DFT results

Crystal	Symmetry	Method	Theoretical electronic band gap [eV]
monoclinic MnAl$_2$I$_6$Br$_2$	C2/m	HSE06	3.8